Calculated properties

Compound & Space group & Case & Theory & Remark & Result \\
\hline
KHgF3 & Pm-3m & - & DFT-HSE06 & - & computed direct band gap 5.27 eV; bandgap calculated with spin–orbit coupling (SOC) 2.16 eV; computed smallest direct gap including spin–orbit coupling (SOC) 5.24 eV \\
Hf3AuCu2Zn3 & P-62m & - & MACE-MPA-0 (machine-learned potential) & doubtful: it relaxed to a cell whose proportions differ from the given one's by over 8% & lowest zone-centre optic mode frequency (negative when imaginary) 70.67 cm^-1 \\
CeIr5 & P6/mmm & - & DFT-r2SCAN & - & cerium 5d density of states at the Fermi energy per eV per cerium atom 0.36; cerium 4f density of states at the Fermi energy per eV per cerium atom 1.16; iridium 5d density of states at the Fermi energy per eV per iridium atom 0.90 \\
wurtzite gallium mononitride & - & substitutional Mn impurity at the Ga site adjacent to a substitutional P impurity at the N site & DFT-r2SCAN & - & pair binding energy (positive means attraction) for Mn_Ga²⁺ + P_N⁰ → (Mn_Ga-P_N)²⁺ 0.85 eV; pair binding energy (positive means attraction) for Mn_Ga⁺ + P_N⁰ → (Mn_Ga-P_N)⁺ 0.86 eV; pair binding energy (positive means attraction) for Mn_Ga⁰ + P_N⁰ → (Mn_Ga-P_N)⁰ 0.68 eV; pair binding energy (positive means attraction) for Mn_Ga⁻ + P_N⁰ → (Mn_Ga-P_N)⁻ 0.03 eV \\
Nb2PtAl3 & P63/mmc & - & DFT-HSE06 & - & lowest zone-centre optic mode frequency (negative when imaginary) 85.87 cm^-1 \\
Na3TeF & Pm-3m & - & strained cells' stresses (r²SCAN+rVV10) & - & longitudinal elastic constant supplied to AMSET 68 GPa \\
Zr3Mn6P5 & Pmmn & - & DFT-r2SCAN & - & Mn–P nearest-neighbor distance 2.25 Å; Zr–P nearest-neighbor distance 2.71 Å \\
yttrium oxyorthogermanate & C2/c & at 600 K & DFT-r2SCAN & - & lattice contribution to the thermal conductivity parallel to a 2.0 W/(m·K); b-axis lattice thermal conductivity 2.0 W/(m·K); LTC along the c-axis 1.9 W/(m·K) \\
CuPt2S4 & P2/m & substitutional As impurity at the S site, site 2n at 0.24 0.5 0.78, in the growth that favours it most & r²SCAN with HSE06 band edges & - & ΔHf (EF = E_VBM + Eg/2) 1.11 eV \\
YbHgSn & P6_3mc & - & r²SCAN+SOC & - & atomic volume 25.4 Å³ per atom \\
BaSrGaGeN & P2_1/m & - & HSE06 with spin–orbit coupling & - & relaxation-time-normalized electrical conductivity of the undoped crystal at 300 K 0.0028 ×10¹⁸ per Ω m s; relaxation-time-normalized electrical conductivity of the undoped crystal at 600 K 0.27 ×10¹⁸ per Ω m s; relaxation-time-normalized electrical conductivity of the undoped crystal at 900 K 1.5 ×10¹⁸ per Ω m s \\
Cs2LiScCl6 & R-3m & Li on Sc's site, site 3a at 0 0 0 & DFT-HSE06 & further charges may be stable & transition level (0/2−) above Ev 1.63 eV; transition level (0/2−) below Ec 3.79 eV \\
CsTiSe2S & P-1 & - & r²SCAN with spin–orbit coupling & - & valence-band spin splitting 0.00 meV; VB spin-splitting coefficient α 0.00 eV Å; spin splitting of the conduction band 0.00 meV; conduction band spin splitting parameter αc 0.00 eV Å \\
Th3P4-type trihafnium tetranitride & - & - & r²SCAN with spin–orbit coupling & - & intrinsic S at 600 K -380 uV/K; intrinsic S at 900 K -266 uV/K \\
PbCu2O2 & C2/c & - & PBE+D3 & - & heat of formation -0.64 eV per atom \\
BiSb7O12 & P1 & - & DFT-PBEsol & - & average nearest-neighbor distance around Sb (CN = 5) 2.272 Å \\
chalcopyrite CdGeP2 & I-42d & bands: hse06, direction: fastest, kelvin: 300, field: 100, length: 50, height: 0.08 & ensemble Monte Carlo (on r²SCAN's valleys corrected by HSE06, with an input set by hand) & with an input chosen by hand & μe along the field (Monte Carlo) 1600 cm²/(V s) \\
RbCdInBr6 & P312 & - & r²SCAN+rVV10 shifted to the HSE06 gap & - & ordinary refractive index at 589 nm 1.87; refractive index nc at 589 nm 1.85 \\
Ba3BiSn2O9 & P-3m1 & - & DFT-r2SCAN & - & Sn–O nearest-neighbor distance 2.07 Å; Bi–O nearest-neighbor distance 2.18 Å; Ba–O nearest-neighbor distance 2.98 Å \\
half-Heusler NbRuSb & - & substitutional Se impurity at the Sb site & DFT-HSE06 & further charges may be stable & donor level (+/0) above Ev 1.02 eV; donor level (+/0) below Ec 0.00 eV \\
TaPtAl & F-43m & temperature: 300, mass of: Al, mass: 32.6 & Boltzmann equation in r²SCAN, with Al's mass set to 32.6 & - & relative coherence contribution to the lattice thermal conductivity at 300 K (BTE, r2SCAN, one element's mass changed) 0.21 %; four-phonon contribution to the total scattering rate of heat-carrying phonons at 300 K with one element's mass modified (BTE, r2SCAN) 3.8 %; phonon mean free path at 50% cumulative lattice thermal conductivity at 300 K (BTE, r2SCAN, one element's mass changed) 196.8 nm; κph,a (300 K, r2SCAN BTE, modified mass for one atomic species) 45.37 W/(m·K); b-axis lattice thermal conductivity at 300 K (BTE, r2SCAN) with the atomic mass of one element changed 45.37 W/(m·K); κph ∥ c (300 K, phonon BTE, DFT-r2SCAN, modified mass for one element) 45.37 W/(m·K) \\
Pd8Te2S & C2/m & - & DFT-r2SCAN & - & D(EF) with spin-orbit interaction 0.47 per eV per atom \\
α-Ba2ZrF8 & - & at 300 K & DFT-r2SCAN & - & lattice contribution to the thermal conductivity parallel to a 0.88 W/(m·K); b-axis lattice thermal conductivity 1.4 W/(m·K); LTC along the c-axis 1.3 W/(m·K) \\
V(SH)S & P2_1/m & - & r²SCAN+rVV10 & - & effective mass of electrons in the layer plane 2.8 m_e; electron DOS effective mass 6.8 m_e; 300 K effective density of conduction-band states NC 4.4e+20 cm⁻³; gap to the next-higher conduction band in the same spin channel 0.00 eV; hole effective mass mh* 2.9 m_e; in-plane mh* 2.3 m_e \\